Simulation summary

- VN (vanadium nitride) (space group No. 216): PBEsol volume of the conventional unit cell 84.15 Å³, number of atoms in the cell 8
- Pb1 Sn1 (space group No. 166): LDA cell volume V (hexagonal axes) 168.3 Å³, number of atoms in the cell 6
- O6 Pb2 Si1 Ti1 (space group No. 123): vdW-DF-C09 volume of the unit cell 113.1 Å³, number of atoms in the cell 10
- Cs2 S1 Sb2 Se1 Te2 (space group No. 1): AM05 volume of the unit cell 349.9 Å³, number of formula units Z 1
- As2 Mg1 Sn1 (space group No. 160): SevenNet-l3i5 (machine-learned potential) cell volume (hexagonal axes, 12 atoms) 342.6 Å³, volume per atom 28.55 Å³
- SnCl4 (tin(IV) chloride) (space group No. 13): PBE+D3(BJ) conventional cell volume 272.1 Å³, number of atoms in the cell 10, volume per atom 27.21 Å³
- K2Te (potassium telluride) (space group No. 225): LDA volume of the unit cell (12 atoms) 496.7 Å³
- Fe7 Mn1 (space group No. 65): SevenNet-l3i5 (machine-learned potential) volume of the unit cell 180.9 Å³, number of atoms in the cell 16
- CoSi (cobalt monosilicide) (space group No. 194): PBEsol volume of the conventional unit cell (4 atoms) 57.61 Å³, volume per atom 14.40 Å³
- cubic potassium niobate: PET-MAD-S 1.6 (machine-learned potential) conventional cell volume (Z = 1) 64.08 Å³
- ScRh3B2 (space group P6/mmm): r2SCAN+rVV10 unit cell volume 74.76 Å³, number of atoms in the cell 6, volume per atom 12.46 Å³
- Hg4 Se3 Te1 (space group No. 215): PBEsol+D3(BJ) cell volume V 235.0 Å³, number of formula units Z 1, volume per atom 29.38 Å³
- Bi1 Cu6 Zn1 (space group No. 187): r²SCAN cell volume (Z = 1) 110.8 Å³, volume per atom 13.85 Å³
- Tl4V2O7 (space group R-3m): r2SCAN+rVV10 unit-cell volume (hexagonal axes) 1551 Å³, number of formula units Z 6
- Al1 O2 Tl1 (space group No. 227): PET-MAD-S 1.6 (machine-learned potential) volume of the conventional unit cell (Z = 8) 511.8 Å³, volume per atom 15.99 Å³
- CuAu-ordered copper gallium diselenide: r2SCAN+rVV10 volume of the conventional unit cell (Z = 1) 86.00 Å³
- HfTa2Co9 (space group P-3m1): r²SCAN unit cell volume 145.3 Å³, number of atoms in the cell 12
- Ba2 Se4 Sr1 Y1 (space group No. 10): r2SCAN+rVV10 cell volume V (Z = 1) 245.4 Å³
- coloradoite (mercury telluride): PBEsol unit cell volume (8 atoms) 275.9 Å³
- Ga1 Ge2 Na5 (space group No. 11): r²SCAN unit cell volume 418.4 Å³, number of formula units Z 2
- As1 Rh1 Te1 (space group No. 198): LDA unit cell volume (12 atoms) 227.8 Å³
- Ga1 O3 V1 (space group No. 148): SevenNet-0 (machine-learned potential) unit cell volume (hexagonal axes) 311.9 Å³, number of formula units Z 6
- ZrSiS (zirconium silicon sulfide) (space group No. 129): B3LYP volume of the unit cell 105.5 Å³, number of formula units Z 2, volume per atom 17.58 Å³
- Ge3Si13 (space group P1): HSE06 unit cell volume 658.2 Å³, number of formula units Z 2